First-principles data

[r²SCAN+rVV10] Fr2Ni3Se4 (Fmmm): CBM effective mass = 1.10 m0